Simulation summary

According to r²SCAN, Sr₂Ga₃Si₂ (C2/m) has a formation energy from the elements of -0.4 eV/atom.

According to r²SCAN, CsCd(NO₂)₃ (R3) has a formation energy from the elements of -0.7 eV/atom.

According to HSE06, RbCl₂ (I4/mmm) has a formation energy from the elements of -1.4 eV/atom.

At the r²SCAN level, Y₂Co₂Zn (P4/mbm) shows a formation energy from the elements of -0.1 eV/atom.

According to r²SCAN, Au₆Sn₅ (C2/c) has a formation energy from the elements of -0.1 eV/atom.

At the PET-OMat-S (machine-learned potential) level, Ag₂CdGeS₂Se₂ (Fmm2) shows a formation energy from the elements of -0.3 eV/atom.

At the r²SCAN level, La6AgIn (I4/mmm) shows a formation energy from the elements of -0.2 eV/atom.

At the r²SCAN level, Rh3Te2 (P21/m) shows a formation energy from the elements of -0.3 eV/atom.